Computed values

[r²SCAN+rVV10] trigonal Li₂CeBr₆ (#163): splitting of the top two valence bands = 0.00 eV